Computed values

| Compound | Symmetry | lab value | Functional | Result |
|---|---|---|---|---|
| Y<sub>4</sub>Rh<sub>2</sub>IrGa | P4/mmm, No. 123 | - | r2SCAN meta-GGA | formation energy relative to the convex hull 86 meV/atom; atomisation energy per atom 5.46 eV/atom; Fermi-level density of states 0.54 per eV per atom; unenhanced Sommerfeld coefficient γ 10.16 mJ/(mol K²); density 8.27 g/cc; formation energy with SOC -0.785 eV/atom |
| Sc<sub>2</sub>PtAs | Amm2, No. 38 | - | r2SCAN meta-GGA | formation energy relative to the convex hull 95 meV/atom; atomisation energy per atom 5.51 eV/atom; Fermi-level density of states 0.36 per eV per atom; unenhanced Sommerfeld coefficient γ 3.36 mJ/(mol K²); density 7.87 g/cc; formation energy with SOC -1.349 eV/atom |
| Bi<sub>5</sub>Ga<sub>2</sub>O<sub>12</sub> | C2/m, No. 12 | - | r2SCAN meta-GGA | formation energy relative to the convex hull 61 meV/atom; atomisation energy per atom 4.05 eV/atom; Fermi-level density of states 0.33 per eV per atom; unenhanced Sommerfeld coefficient γ 14.8 mJ/(mol K²); density 8.91 g/cc; formation energy with SOC -1.229 eV/atom |
| HfCu<sub>2</sub>Au | Pmmn, No. 59 | - | r2SCAN meta-GGA | formation energy relative to the convex hull 66 meV/atom; atomisation energy per atom 4.68 eV/atom; Fermi-level density of states 0.47 per eV per atom; unenhanced Sommerfeld coefficient γ 4.48 mJ/(mol K²); density 13.75 g/cc; formation energy with SOC -0.315 eV/atom |
| Y<sub>2</sub>NiAl<sub>8</sub> | P4/mmm, No. 123 | - | r2SCAN meta-GGA | formation energy relative to the convex hull 34 meV/atom; atomisation energy per atom 4.25 eV/atom; Fermi-level density of states 0.26 per eV per atom; unenhanced Sommerfeld coefficient γ 6.8 mJ/(mol K²); density 3.82 g/cc |
| Sc4InC2Bi | P-6m2 | - | r2SCAN meta-GGA | formation energy relative to the convex hull 1 meV/atom; atomisation energy per atom 5.23 eV/atom; Fermi-level density of states 0.38 per eV per atom; unenhanced Sommerfeld coefficient γ 7.12 mJ/(mol K²); density 5.86 g/cc; formation energy with SOC -0.723 eV/atom |
| Ba<sub>2</sub>ScMg<sub>3</sub>Sn<sub>4</sub> | P-4m2, No. 115 | - | r2SCAN meta-GGA | formation energy relative to the convex hull 35 meV/atom; atomisation energy per atom 3.23 eV/atom; Fermi-level density of states 0.29 per eV per atom; unenhanced Sommerfeld coefficient γ 6.8 mJ/(mol K²); density 4.83 g/cc; formation energy with SOC -0.605 eV/atom |
| Li<sub>2</sub>NbO<sub>3</sub> | Immm, No. 71 | - | r2SCAN meta-GGA | formation energy relative to the convex hull 82 meV/atom; atomisation energy per atom 5.56 eV/atom; Fermi-level density of states 0.22 per eV per atom; unenhanced Sommerfeld coefficient γ 3.12 mJ/(mol K²); density 4.69 g/cc |
| LaPd<sub>2</sub>Ga<sub>5</sub> | Immm, No. 71 | - | r2SCAN meta-GGA | formation energy relative to the convex hull 54 meV/atom; atomisation energy per atom 3.93 eV/atom; Fermi-level density of states 0.29 per eV per atom; unenhanced Sommerfeld coefficient γ 5.44 mJ/(mol K²); density 7.87 g/cc |
| rock salt ErS | - | density 8.38 g/cm³ | r2SCAN meta-GGA | formation energy relative to the convex hull 0.0 meV/atom; Fermi-level density of states 0.41 per eV per atom; unenhanced Sommerfeld coefficient γ 1.96 mJ/(mol K²); density 8.23 g/cc |
| Sc<sub>3</sub>RhAg | Cmcm, No. 63 | - | r2SCAN meta-GGA | formation energy relative to the convex hull 73 meV/atom; atomisation energy per atom 4.56 eV/atom; Fermi-level density of states 0.60 per eV per atom; unenhanced Sommerfeld coefficient γ 7.10 mJ/(mol K²); density 5.91 g/cc |
| CoIr5 | Amm2 | - | r2SCAN meta-GGA | formation energy relative to the convex hull 56 meV/atom; atomisation energy per atom 6.67 eV/atom; Fermi-level density of states 0.98 per eV per atom; unenhanced Sommerfeld coefficient γ 13.80 mJ/(mol K²); density 20.44 g/cc; formation energy with SOC 0.052 eV/atom |
| LiIrIn2 | Fm-3m | - | r2SCAN meta-GGA | formation energy relative to the convex hull 0.0 meV/atom; atomisation energy per atom 3.78 eV/atom; Fermi-level density of states 0.35 per eV per atom; unenhanced Sommerfeld coefficient γ 3.28 mJ/(mol K²); density 10.47 g/cc; formation energy with SOC -0.397 eV/atom |
| PdPt<sub>5</sub>B<sub>3</sub> | C2/m, No. 12 | - | r2SCAN meta-GGA | formation energy relative to the convex hull 54 meV/atom; atomisation energy per atom 5.92 eV/atom; Fermi-level density of states 0.30 per eV per atom; unenhanced Sommerfeld coefficient γ 6.30 mJ/(mol K²); density 15.44 g/cc; formation energy with SOC -0.204 eV/atom |
| Co3AuN | Pm-3m | - | r2SCAN meta-GGA | formation energy relative to the convex hull 23 meV/atom; atomisation energy per atom 4.46 eV/atom; Fermi-level density of states 0.36 per eV per atom; unenhanced Sommerfeld coefficient γ 4.25 mJ/(mol K²); density 11.51 g/cc; formation energy with SOC 0.014 eV/atom |
| Y<sub>3</sub>Pd<sub>5</sub>Cu<sub>2</sub> | P4/mbm, No. 127 | - | r2SCAN meta-GGA | formation energy relative to the convex hull 42 meV/atom; atomisation energy per atom 4.78 eV/atom; Fermi-level density of states 0.43 per eV per atom; unenhanced Sommerfeld coefficient γ 10.1 mJ/(mol K²); density 8.53 g/cc |
| SrCaZn<sub>2</sub>Bi<sub>4</sub> | I4mm, No. 107 | - | r2SCAN+rVV10 | formation energy relative to the convex hull 33 meV/atom; atomisation energy per atom 2.71 eV/atom; Fermi-level density of states 0.17 per eV per atom; unenhanced Sommerfeld coefficient γ 3.12 mJ/(mol K²); density 8.05 g/cc; formation energy with SOC -0.484 eV/atom |
| CaRu<sub>2</sub>SiC | Cmcm, No. 63 | - | r2SCAN meta-GGA | formation energy relative to the convex hull 4 meV/atom; atomisation energy per atom 5.85 eV/atom; Fermi-level density of states 0.66 per eV per atom; unenhanced Sommerfeld coefficient γ 7.80 mJ/(mol K²); density 6.21 g/cc |
| YSc<sub>2</sub>Zr<sub>2</sub> | P4/mbm, No. 127 | - | r2SCAN meta-GGA | formation energy relative to the convex hull 106 meV/atom; atomisation energy per atom 4.61 eV/atom; Fermi-level density of states 0.88 per eV per atom; unenhanced Sommerfeld coefficient γ 10.35 mJ/(mol K²); density 4.65 g/cc |
| LiSr<sub>2</sub>Pb<sub>2</sub> | C2/m, No. 12 | - | r2SCAN meta-GGA | formation energy relative to the convex hull 10 meV/atom; atomisation energy per atom 2.80 eV/atom; Fermi-level density of states 0.44 per eV per atom; unenhanced Sommerfeld coefficient γ 5.15 mJ/(mol K²); density 6.13 g/cc; formation energy with SOC -0.677 eV/atom |
| Sr<sub>2</sub>Ag<sub>2</sub>Zn | C2/m, No. 12 | - | r2SCAN meta-GGA | formation energy relative to the convex hull 9 meV/atom; atomisation energy per atom 2.43 eV/atom; Fermi-level density of states 0.46 per eV per atom; unenhanced Sommerfeld coefficient γ 5.35 mJ/(mol K²); density 5.51 g/cc |
| CsCu2F4 | I41/a | - | r2SCAN meta-GGA | formation energy relative to the convex hull 92 meV/atom; atomisation energy per atom 3.70 eV/atom; Fermi-level density of states 0.39 per eV per atom; unenhanced Sommerfeld coefficient γ 6.51 mJ/(mol K²); density 4.66 g/cc |
| IrCuZn<sub>2</sub> | Cmmm, No. 65 | - | r2SCAN meta-GGA | formation energy relative to the convex hull 0.0 meV/atom; atomisation energy per atom 3.72 eV/atom; Fermi-level density of states 0.24 per eV per atom; unenhanced Sommerfeld coefficient γ 2.28 mJ/(mol K²); density 12.22 g/cc; formation energy with SOC -0.216 eV/atom |
| Ba<sub>3</sub>LaHf<sub>2</sub>O<sub>9</sub> | P-3m1, No. 164 | - | r2SCAN meta-GGA | formation energy relative to the convex hull 118 meV/atom; atomisation energy per atom 6.55 eV/atom; Fermi-level density of states 0.61 per eV per atom; unenhanced Sommerfeld coefficient γ 21.8 mJ/(mol K²); density 7.17 g/cc; formation energy with SOC -3.331 eV/atom |